Sn4AuAg (#119)
functional: r2SCAN
colour CIELAB (L*): 94
colour CIELAB (a*): 0.00
colour CIELAB (b*): 1
colour CIELAB (C*): 1

PdIrLa (#74)
functional: r2SCAN
elastic constant (C44): 63.7 GPa
elastic constant (C55): 57.6 GPa
elastic constant (C66): 34.3 GPa

WTaSi2As2 (#99)
functional: WC
density of states within about 0.2 eV of the Fermi level: 0.302 states/eV per atom

Cs2I4O11 (#173)
functional: r2SCAN
electron mass (in the ab plane): 1.9 m_e
electron mass (along c): 35 m_e

ErTlSe2 (#166)
functional: r²SCAN+rVV10
mean Bader basin volume (Tl): 30.1 Å³
mean Bader basin volume (Er): 15.6 Å³
mean Bader basin volume (Se): 32.9 Å³

Fe4Ca3P4 (#217)
functional: r2SCAN
distance to the next valence band of its spin: 0.00 eV

C15H12Br2N2O3 (#9), F_O, 4a site (0.22, 0.09, 0.71), in equilibrium with the host's decomposition products
functional: r²SCAN+rVV10 with HSE06 band edges
formation energy with Fermi level in mid gap: 1.60 eV

Ga4Mo2Ti5Hf (#12)
functional: PET-OMAD-S (machine-learned potential)
volume: 15.7 Å³/atom

Nb21S8 (#87), evaluated at temperature T = 600 K
functional: r2SCAN
frequency below which heat is carried in 100 nm grains (50%): 90 cm-1
frequency below which heat is carried in 100 nm grains (90%): 150 cm-1

Ga4BAs3Sb2 (R3m), (11-20) surface, 8.0 Å film
functional: HISS
surface ionization energy: 5.31 eV

Co2Sn3 (P-3m1)
functional: AM05
density of states within about 0.2 eV of the Fermi level: 0.495 states/eV per atom

Ga2SrTe4 (#66), evaluated at temperature T = 300 K
functional: r²SCAN+rVV10
cubic forces at classical thermal displacements percent of harmonic: 19
four phonon percent of heat carrying phonons scattering: 8
tunnelling percent of conductivity: 4

Ru2MoCr3 (#166)
functional: revTPSS
remark: doubtful: it includes the strain energy of another functional's geometry
energy of mixing from Cr2Ru and Mo2Ru in the Fd-3m structure: 31.55 meV/atom

Sr3CuZn2 (Pnma)
functional: r2SCAN
mean Bader basin volume (Sr): 24.9 Å³
mean Bader basin volume (Cu): 28.0 Å³
mean Bader basin volume (Zn): 41.1 Å³

Tl2Au2I3Br5 (#1), (001) plane strained biaxially by +3%
functional: LDA
calculated smallest direct gap: 0.592 eV

lacunar spinel V4GaSe8 (#216)
functional: r2SCAN
bulk over shear modulus: 1.61
longitudinal sound speed: 4.70 km/s
transverse sound speed: 2.74 km/s
mean sound speed: 3.04 km/s
Debye temperature: 331 K
minimum lattice thermal conductivity: 0.76 W/(m K)

PaK5O5 (#12)
functional: r2SCAN
energy above hull: 0.0 meV/atom
cohesive energy: 4.54 eV/atom
density: 3.95 g/cm³
formation energy with spin-orbit coupling: -2.287 eV/atom

AuCuTi2 (#123)
functional: r2SCAN
magnon bandwidth: 503 meV

a-Ge32Se61Si7
functional: r²SCAN+D3
remark: a learned potential made the glass
formation energy: -0.226 eV/atom

Zn2VWO6 (P21/c)
functional: r²SCAN+U
mean spins with what they induce (V): 2 μB
mean spins with what they induce (W): 1 μB

La4Ba3O9 (#146), p-type carriers
functional: HSE06 with spin–orbit coupling
highest power factor over relaxation time (300 K): 10 ×10¹⁰ W/(m K² s)
highest power factor over relaxation time (600 K): 13 ×10¹⁰ W/(m K² s)

Pt2HfSc (#63)
functional: r2SCAN
states at the Fermi level: 0.50 per eV per atom

Sc2H2Br3Cl (P3m1)
functional: HSE06
calculated band gap: 3.67 eV

C4HN7O3 (#14)
functional: r²SCAN+rVV10
mean Bader charge (C): 0.89 e
mean Bader charge (H): 0.65 e
mean Bader charge (O): -0.50 e
mean Bader charge (N): -0.39 e